DFT results

| Formula | Space group | Case | Theory | Remark | Result |
|---|---|---|---|---|---|
| HfTi5 | P-62m | - | r2SCAN meta-GGA | - | average Bader charge of Hf -0.91 e |
| AuBrO3S | P-1 | - | r²SCAN+rVV10 | - | mean atomic volume 17.7 Å3/atom |
| As4Ga4InSb | Imm2 | - | DFT (PBEsol) | without LO-TO splitting | maximum zone-center phonon frequency (no LO-TO splitting) 257 cm^-1 |
| CoInO5Sr2 | Cmc2_1 | - | r²SCAN+U | - | E_above_hull 63 meV atom⁻¹; ρ 5.83 g/cm^3 |
| Ni11O12 | P-3m1 | - | r2SCAN meta-GGA | - | ΔH_f -1.12 eV per atom |
| CuPtRuTa | Pmmm | - | SevenNet-0 (machine-learned potential) | doubtful: it relaxed to a cell whose proportions differ from the given one's by over 8% | VRH shear modulus G 47.76 GPa; VRH Young's modulus 134.4 GPa; Poisson's ratio (Voigt–Reuss–Hill average) 0.407; polycrystalline longitudinal sound velocity 4.497 km s⁻¹; shear sound speed (polycrystalline) 1.777 km s⁻¹; Debye temperature derived from elastic moduli 243.9 K |
| Cd2HgSTe2 | P3m1 | - | r2SCAN meta-GGA | - | cell length a 4.485 Å; lattice parameter c 10.98 Å; ρ 6.190 g/cm^3; average nearest-neighbor distance 2.694 Å |
| S3Se4SiY8 | R-3m | - | r2SCAN meta-GGA | - | centroid of the occupied S 3p PDOS (E_F = 0) -5.57 eV |
| C6HfMo3Ta2 | P4/mmm | - | DFT (PBEsol) | - | lowest zone-center optical phonon frequency (negative if imaginary) 83.28 cm^-1 |
| Ca3Ge2P4 | P21/c | (10-1) surface, ending in Ge over GeP | r2SCAN meta-GGA | - | surface energy σ 0.59 J m⁻² |
| AsBaCu | I4_1md | - | optB88-vdW | - | calculated energy gap between occupied and unoccupied states 0.049 eV |
| ZnMn2TiO6 | R3 | - | HSE06 hybrid DFT | - | calculated band-gap energy 2.63 eV |
| CaCuOSe | P4/nmm | in the CaCuOTe lattice | MS-B86bl | doubtful | DOS within ~0.2 eV of E_F 0.977 states/eV per atom |
| Ga2HgO2Se2 | P1 | - | SevenNet-l3i5 (machine-learned potential) | - | ΔH_f -0.89 eV per atom |
| Ba2H6Pt | Cmce | absolute temperature 300 K | r2SCAN meta-GGA | - | lattice thermal conductivity κ_L 2.7 W m⁻¹ K⁻¹; lattice thermal conductivity κ_pure of isotopically pure material 2.7 W m⁻¹ K⁻¹; κ_L at 100 nm grain size 2.1 W m⁻¹ K⁻¹; phonon thermal diffusivity D_ph 1.7 mm²/s; C_V per unit volume 1.54 MJ/(m³ K) |
| w-aluminum nitride | - | C–Ge defect pair (C_N–Ge_Al) | HSE06 hybrid DFT | - | magnetic moment (q = +1) 1 μ_B; magnetic moment (q = 0) 0 μ_B; magnetic moment (q = -2) 0 μ_B |
| Cu3PSe4 | I-42m | electrons | HSE06 + SOC | - | S (900 K, doping 1e+18 cm⁻³) -462 uV/K; S (900 K, doping 1e+19 cm⁻³) -410 uV/K; S (900 K, doping 1e+20 cm⁻³) -224 uV/K; S (900 K, doping 1e+21 cm⁻³) -95 uV/K |
| AgIn3La | C2/m | - | r2SCAN meta-GGA | - | CIE L* 85; CIE 1976 a* coordinate 0.00; CIELAB b* (+ yellow, − blue) 1; chroma (C*_ab) 1 |
| Al10O16Zn | R3m | In replacing Zn (In_Zn) | HSE06 hybrid DFT | - | charge-state transition level (+/0) referenced to the VBM 5.58 eV; charge-state transition level (+/0) under the CBM 0.82 eV; charge-state transition level (0/-) referenced to the VBM 6.08 eV; charge-state transition level (0/-) under the CBM 0.33 eV |
| Co2SiZn | P4/mmm | - | r2SCAN meta-GGA | - | calculated band-gap energy 0.00 eV |
| PdRhSr2Zn | Imm2 | - | r2SCAN meta-GGA | - | ΔH_f -0.51 eV per atom |
| Ba2LaO6Ta | R-3 | n-type carriers | HSE06 + SOC | - | S (600 K, doping 1e+18 cm⁻³) -718 uV/K; S (600 K, doping 1e+19 cm⁻³) -520 uV/K; S (600 K, doping 1e+20 cm⁻³) -327 uV/K; S (600 K, doping 1e+21 cm⁻³) -143 uV/K |
| Hf2S6V | R-3 | pressure: 3 GPa | vdW-DF2 | - | spin polarization near E_F 93.15 %; largest on-site spin moment 1.213 μ_B |
| CoZr36 | P-6m2 | spin polarisation off | r2SCAN meta-GGA | - | ΔH_f 0.05 eV per atom |
| BiGaHRb | P3m1 | - | r²SCAN+rVV10 | - | electron effective mass m* 0.02 mₑ |
| Au2InSr8 | C2/m | - | r2SCAN meta-GGA | - | ΔH_f -0.38 eV per atom |
| FORu | P4_2/m | 99Ru nuclear gamma resonance (NGR) spectrum | r2SCAN meta-GGA | - | Ru IS vs. Ru metal -0.69 mm/s; signed quadrupole coupling constant (QCC) of Ru -0.70 mm/s; electric field gradient (EFG) V_zz at ruthenium nuclei -9.03 ×10²¹ V/m²; EFG asymmetry parameter η at the Ru site 0.31 |
| Pb3O4 (red lead) | Pbam | - | r²SCAN + SOC | - | intrinsic conductivity per unit relaxation time (σ/τ) at T = 600 K 1.4e-05 ×10¹⁸ per Ω m s; intrinsic conductivity per unit relaxation time (σ/τ) at T = 900 K 0.0017 ×10¹⁸ per Ω m s |
| Zr2HgN | Cmcm | - | HISS | - | calculated band-gap energy 0.00 eV |
| PSn2Te | R-3m | - | r²SCAN+rVV10 | - | ħω_p 6.15 eV; rms electron group velocity at E_F 8.30 ×10⁵ m/s; ρ_0 × λ 11.9 ×10⁻¹⁶ Ω m²; minimum plasma frequency 5.52 eV; highest plasma frequency ω_p in any direction 6.45 eV; product of resistivity and electron mean free path along the most favourable axis 10.9 ×10⁻¹⁶ Ω m² |
| AgBa2Mg3Sn4 | P-4m2 | - | r2SCAN meta-GGA | - | volume-normalized absorption cross section of a small nanosphere in water (400–700 nm) 13 μm²/μm³; volume-normalized absorption cross section of a small nanosphere in water (700–1350 nm) 9.2 μm²/μm³ |
| Ge4TaZr4 | P4_1 | - | r2SCAN meta-GGA | - | mean atomic volume 18.6 Å3/atom |